Simulation summary

formula & symmetry & functional & result \\
\hline
VRu2Pd & No. 123 & r²SCAN & resistivity–mean free path product along the worst axis 7.84 ×10⁻¹⁶ Ω m² \\
LaAgOS & No. 129 & r²SCAN & most intense Raman peak 106 cm⁻¹; percentage contribution of the strongest mode to the total integrated Raman intensity 27; Raman scattering efficiency of the most intense mode 540 ×10⁻⁹ per cm per sr; combined scattering efficiency of all Raman-active modes 2100 ×10⁻⁹ per cm per sr; average electronic dielectric constant 6.23 \\